DFT results

Ca4Pt2AgAu (R-3m) by r2SCAN -> ħω_p 5.26 eV, Fermi-surface rms average of vF 6.61 ×10⁵ m/s, product of electrical resistivity ρ and carrier mean free path λ 13.3 ×10⁻¹⁶ Ω m², minimum plasma frequency 5.23 eV, max. plasma freq. 5.32 eV, resistivity scaling figure of merit ρλ for the best axis 13.2 ×10⁻¹⁶ Ω m²
Ba3Au3In8 (C2/m) by r2SCAN -> ħω_p 3.03 eV, Fermi-surface rms average of vF 4.49 ×10⁵ m/s, product of electrical resistivity ρ and carrier mean free path λ 26.7 ×10⁻¹⁶ Ω m², minimum plasma frequency 2.40 eV, max. plasma freq. 3.88 eV, resistivity scaling figure of merit ρλ for the best axis 17.2 ×10⁻¹⁶ Ω m²
BaSrBi (F-43m) by r2SCAN+rVV10 -> ħω_p 2.93 eV, Fermi-surface rms average of vF 5.22 ×10⁵ m/s, product of electrical resistivity ρ and carrier mean free path λ 30.6 ×10⁻¹⁶ Ω m²
CaW2Al4 (I4/mmm) by r2SCAN -> ħω_p 4.09 eV, Fermi-surface rms average of vF 4.72 ×10⁵ m/s, product of electrical resistivity ρ and carrier mean free path λ 14.5 ×10⁻¹⁶ Ω m², minimum plasma frequency 3.53 eV, max. plasma freq. 4.35 eV, resistivity scaling figure of merit ρλ for the best axis 12.8 ×10⁻¹⁶ Ω m²
BaAgSn3 (I4mm) by r2SCAN -> ħω_p 4.63 eV, Fermi-surface rms average of vF 9.69 ×10⁵ m/s, product of electrical resistivity ρ and carrier mean free path λ 24.5 ×10⁻¹⁶ Ω m², minimum plasma frequency 2.05 eV, max. plasma freq. 5.48 eV, resistivity scaling figure of merit ρλ for the best axis 18.1 ×10⁻¹⁶ Ω m²
Tm6Ni2Ga (Immm) by r2SCAN -> ħω_p 1.78 eV, Fermi-surface rms average of vF 1.89 ×10⁵ m/s, product of electrical resistivity ρ and carrier mean free path λ 33.1 ×10⁻¹⁶ Ω m², minimum plasma frequency 1.57 eV, max. plasma freq. 2.01 eV, resistivity scaling figure of merit ρλ for the best axis 27.1 ×10⁻¹⁶ Ω m²
Th (Im-3m) by r2SCAN -> ħω_p 6.34 eV, Fermi-surface rms average of vF 5.98 ×10⁵ m/s, product of electrical resistivity ρ and carrier mean free path λ 8.03 ×10⁻¹⁶ Ω m²
V2MoB4 (Immm) by r2SCAN -> ħω_p 5.11 eV, Fermi-surface rms average of vF 4.90 ×10⁵ m/s, product of electrical resistivity ρ and carrier mean free path λ 9.79 ×10⁻¹⁶ Ω m², minimum plasma frequency 4.58 eV, max. plasma freq. 5.58 eV, resistivity scaling figure of merit ρλ for the best axis 8.06 ×10⁻¹⁶ Ω m²
Mg2Au2SbAs (Pm) by r2SCAN -> ħω_p 2.51 eV, Fermi-surface rms average of vF 6.80 ×10⁵ m/s, product of electrical resistivity ρ and carrier mean free path λ 55.1 ×10⁻¹⁶ Ω m², minimum plasma frequency 2.37 eV, max. plasma freq. 2.60 eV, resistivity scaling figure of merit ρλ for the best axis 51.1 ×10⁻¹⁶ Ω m²
Rh13Ir3 (Amm2) by r2SCAN -> ħω_p 6.22 eV, Fermi-surface rms average of vF 3.86 ×10⁵ m/s, product of electrical resistivity ρ and carrier mean free path λ 5.48 ×10⁻¹⁶ Ω m², minimum plasma frequency 5.20 eV, max. plasma freq. 7.19 eV, resistivity scaling figure of merit ρλ for the best axis 4.01 ×10⁻¹⁶ Ω m²
Hf2MoAl (P4/mmm) by r2SCAN -> ħω_p 4.29 eV, Fermi-surface rms average of vF 5.07 ×10⁵ m/s, product of electrical resistivity ρ and carrier mean free path λ 14.0 ×10⁻¹⁶ Ω m², minimum plasma frequency 3.45 eV, max. plasma freq. 4.65 eV, resistivity scaling figure of merit ρλ for the best axis 11.9 ×10⁻¹⁶ Ω m²
La2RhPt3Zn4 (P-4m2) by r2SCAN -> ħω_p 3.97 eV, Fermi-surface rms average of vF 4.82 ×10⁵ m/s, product of electrical resistivity ρ and carrier mean free path λ 16.2 ×10⁻¹⁶ Ω m², minimum plasma frequency 3.38 eV, max. plasma freq. 4.23 eV, resistivity scaling figure of merit ρλ for the best axis 14.4 ×10⁻¹⁶ Ω m²